Simulation summary

r2SCAN gives Cr2CoRh (I4/mmm) a mean net atomic charge of Cr from Bader analysis of 0.62 e, a mean net atomic charge of Co from Bader analysis of -0.21 e and a mean net atomic charge of Rh from Bader analysis of -1.04 e.
r2SCAN predicts that HfZr2NbZn8 (R3m) has a mean net atomic charge of Hf from Bader analysis of 1.24 e, a mean net atomic charge of Zr from Bader analysis of 1.12 e, a mean net atomic charge of Nb from Bader analysis of 0.49 e and a mean net atomic charge of Zn from Bader analysis of -0.50 e.
r2SCAN predicts that ZnInGa (C2/m) has a mean net atomic charge of Zn from Bader analysis of -0.20 e, a mean net atomic charge of In from Bader analysis of 0.26 e and a mean net atomic charge of Ga from Bader analysis of -0.05 e.
r2SCAN gives Ti3PdIn4 (P4/mmm) a mean net atomic charge of Ti from Bader analysis of 0.87 e, a mean net atomic charge of Pd from Bader analysis of -0.60 e and a mean net atomic charge of In from Bader analysis of -0.50 e.
r2SCAN predicts that Ca3La4O9 (R3) has a mean net atomic charge of Ca from Bader analysis of 1.56 e, a mean net atomic charge of La from Bader analysis of 2.05 e and a mean net atomic charge of O from Bader analysis of -1.43 e.
r2SCAN+rVV10 predicts that Fr2AgCmBr6 (Fm-3m) has a mean net atomic charge of Fr from Bader analysis of 0.87 e, a mean net atomic charge of Ag from Bader analysis of 0.56 e, a mean net atomic charge of curium from Bader analysis of 1.90 e and a mean net atomic charge of Br from Bader analysis of -0.70 e.
r2SCAN predicts that La5AlSn2 (I4/mcm) has a mean net atomic charge of La from Bader analysis of 1.02 e, a mean net atomic charge of Al from Bader analysis of -1.87 e and a mean net atomic charge of Sn from Bader analysis of -1.62 e.
r2SCAN predicts that NaPaGeO5 (C2/c) has a mean net atomic charge of Na from Bader analysis of 0.91 e, a mean net atomic charge of Pa from Bader analysis of 3.04 e, a mean net atomic charge of Ge from Bader analysis of 2.47 e and a mean net atomic charge of O from Bader analysis of -1.28 e.
r2SCAN gives La3NiIr2Sn3 (P-62m) a mean net atomic charge of La from Bader analysis of 1.44 e, a mean net atomic charge of Ni from Bader analysis of -0.63 e, a mean net atomic charge of Ir from Bader analysis of -1.56 e and a mean net atomic charge of Sn from Bader analysis of -0.19 e.
r2SCAN predicts that Ti3Zn2Ga (Cmmm) has a mean net atomic charge of Ti from Bader analysis of 1.02 e, a mean net atomic charge of Zn from Bader analysis of -0.95 e and a mean net atomic charge of Ga from Bader analysis of -1.14 e.
r2SCAN predicts that K2ZrGe2O6 (C2/m) has a mean net atomic charge of K from Bader analysis of 0.86 e, a mean net atomic charge of Zr from Bader analysis of 2.74 e, a mean net atomic charge of Ge from Bader analysis of 1.82 e and a mean net atomic charge of O from Bader analysis of -1.35 e.
r2SCAN predicts that RuTeSe (P213) has a mean net atomic charge of Ru from Bader analysis of 0.15 e, a mean net atomic charge of Te from Bader analysis of 0.25 e and a mean net atomic charge of Se from Bader analysis of -0.40 e.
r2SCAN gives Cu3(P2O7)2 (P-1) a mean net atomic charge of Cu from Bader analysis of 1.42 e, a mean net atomic charge of P from Bader analysis of 3.88 e and a mean net atomic charge of O from Bader analysis of -1.41 e.
r2SCAN predicts that Yb2Tl (Pnma) has a mean net atomic charge of Yb from Bader analysis of 1.11 e and a mean net atomic charge of Tl from Bader analysis of -2.22 e.
r2SCAN predicts that MgPdIn5 (P4/mmm) has a mean net atomic charge of Mg from Bader analysis of 1.49 e, a mean net atomic charge of Pd from Bader analysis of -0.82 e and a mean net atomic charge of In from Bader analysis of -0.13 e.
r2SCAN gives SrB2S4 (I4/m) a mean net atomic charge of Sr from Bader analysis of 1.63 e, a mean net atomic charge of B from Bader analysis of 1.64 e and a mean net atomic charge of S from Bader analysis of -1.23 e.
r2SCAN predicts that Rb2KScF6 (P21/c) has a mean net atomic charge of Rb from Bader analysis of 0.91 e, a mean net atomic charge of K from Bader analysis of 0.89 e, a mean net atomic charge of Sc from Bader analysis of 2.23 e and a mean net atomic charge of F from Bader analysis of -0.82 e.
r2SCAN predicts that CaCo5P3 (Cmcm) has a mean net atomic charge of Ca from Bader analysis of 1.42 e, a mean net atomic charge of Co from Bader analysis of 0.11 e and a mean net atomic charge of P from Bader analysis of -0.65 e.
r2SCAN+rVV10 predicts that Ce3ScO4Br4 (Amm2) has a mean net atomic charge of Ce from Bader analysis of 2.06 e, a mean net atomic charge of Sc from Bader analysis of 2.07 e, a mean net atomic charge of O from Bader analysis of -1.33 e and a mean net atomic charge of Br from Bader analysis of -0.74 e.
r2SCAN gives Sc13Mg2 (P-1) a mean net atomic charge of Sc from Bader analysis of 0.20 e and a mean net atomic charge of Mg from Bader analysis of -1.23 e.
r2SCAN gives Ba3Rh3Sn (Cmcm) a mean net atomic charge of Ba from Bader analysis of 1.11 e, a mean net atomic charge of Rh from Bader analysis of -1.05 e and a mean net atomic charge of Sn from Bader analysis of -0.19 e.
r2SCAN predicts that K2YbP4O12 (I-4) has a mean net atomic charge of K from Bader analysis of 0.89 e, a mean net atomic charge of Yb from Bader analysis of 1.72 e, a mean net atomic charge of P from Bader analysis of 3.85 e and a mean net atomic charge of O from Bader analysis of -1.57 e.
r2SCAN gives CrMnAs (P4/nmm) a mean net atomic charge of Cr from Bader analysis of 0.57 e, a mean net atomic charge of Mn from Bader analysis of 0.81 e and a mean net atomic charge of As from Bader analysis of -1.38 e.
r2SCAN+U predicts that tetragonal SrCrO3 (P4/mmm) has a mean net atomic charge of Sr from Bader analysis of 1.63 e, a mean net atomic charge of Cr from Bader analysis of 2.07 e and a mean net atomic charge of O from Bader analysis of -1.23 e.
r2SCAN gives Ni8Si2P (C2/m) a mean net atomic charge of Ni from Bader analysis of -0.10 e, a mean net atomic charge of Si from Bader analysis of 0.54 e and a mean net atomic charge of P from Bader analysis of -0.30 e.
r2SCAN+U gives PbCo2(HPO4)(PO4)(OH)·H2O (P21/m) a mean net atomic charge of Pb from Bader analysis of 1.54 e, a mean net atomic charge of Co from Bader analysis of 1.47 e, a mean net atomic charge of H from Bader analysis of 0.63 e, a mean net atomic charge of P from Bader analysis of 3.86 e and a mean net atomic charge of O from Bader analysis of -1.47 e.
r2SCAN gives Ca8PdGa2 (C2/m) a mean net atomic charge of Ca from Bader analysis of 1.17 e, a mean net atomic charge of Pd from Bader analysis of -3.37 e and a mean net atomic charge of Ga from Bader analysis of -2.98 e.
r2SCAN predicts that La7Ru2Ge2 (Imm2) has a mean net atomic charge of La from Bader analysis of 1.06 e, a mean net atomic charge of Ru from Bader analysis of -1.87 e and a mean net atomic charge of Ge from Bader analysis of -1.85 e.
r2SCAN predicts that Y2RhZn (Amm2) has a mean net atomic charge of Y from Bader analysis of 1.55 e, a mean net atomic charge of Rh from Bader analysis of -1.97 e and a mean net atomic charge of Zn from Bader analysis of -1.12 e.
r2SCAN+rVV10 gives Ho4RuBr5 (P42/nnm) a mean net atomic charge of Ho from Bader analysis of 1.57 e, a mean net atomic charge of Ru from Bader analysis of -2.46 e and a mean net atomic charge of Br from Bader analysis of -0.76 e.
r2SCAN predicts that PbNb2O6 (R3) has a mean net atomic charge of Pb from Bader analysis of 1.47 e, a mean net atomic charge of Nb from Bader analysis of 2.87 e and a mean net atomic charge of O from Bader analysis of -1.20 e.
r2SCAN+rVV10 predicts that Cu4ZrTe4 (I-42m) has a mean net atomic charge of Cu from Bader analysis of 0.14 e, a mean net atomic charge of Zr from Bader analysis of 1.62 e and a mean net atomic charge of Te from Bader analysis of -0.54 e.